Compound, Symmetry, Method, Result
Sn3AsSe2, I4/mmm, r2SCAN+rVV10, rigidity modulus 28.1 GPa; Young's modulus of elasticity 72.6 GPa; Poisson's ratio 0.29; calculated density 6.36 g/cm^3; bulk modulus B 57.2 GPa; universal anisotropy index A^U 2.4
tetragonal Nb2TaHf, #123, r2SCAN, rigidity modulus 40.9 GPa; Young's modulus of elasticity 113 GPa; Poisson's ratio 0.38; calculated density 11.9 g/cm^3; bulk modulus B 152 GPa; universal anisotropy index A^U 0.16
CsTiMoO4(AsO4), P3, r2SCAN, rigidity modulus 17 GPa; Young's modulus of elasticity 39 GPa
orthorhombic Pd2RhY3, #65, r2SCAN, rigidity modulus 35.1 GPa; Young's modulus of elasticity 94.5 GPa; Poisson's ratio 0.35; calculated density 7.71 g/cm^3; bulk modulus B 102 GPa; universal anisotropy index A^U 0.06